crystal	space group	functional	unit-cell volume [Å³]	number of atoms in the cell
orthorhombic Al₃LuO₆	Pca2₁, orthorhombic	r²SCAN	822.4	80